DFT results

According to r2SCAN+rVV10, Fm-3m Au(100) on I4/mmm Mn2Au(001) has a work of separation per unit area of 3.56 J/m², a d_min (film–substrate) of 2.65 Å and a contact potential difference (CPD) of 1.21 eV. At the r2SCAN+U level, UInTl₂I₆ [R3] shows an n-type DOS effective mass of 1.7 m_0, a Nc at 300 K of 5.4e+19 cm^-3, an energy offset of the next same-spin conduction band of 0.11 eV, an energy offset to the CBM of the other spin channel of 0.37 eV, an effective mass of holes of 4.8 m_0 and a m*_DOS,h of 1.8 m_0.